[DFT-r2SCAN] Cs2Li2Se4Zr (#21), neutral cesium vacancy (V_Cs), 36-atom cell, μi = μi(pure element): formation energy = 3.85 eV